| compound | space group | method | result |
|---|---|---|---|
| U2O2Cl5 | Cmcm | DFT (r2SCAN) | D_calc 4.65 g/cc; energy relative to the most stable decomposition products -15 meV/atom; atomization energy per atom 5.16 eV atom⁻¹ |
| Cs2K7O3I3 | Cmmm | r2SCAN+rVV10 | mean atomic volume 31.6 Å³ per atom |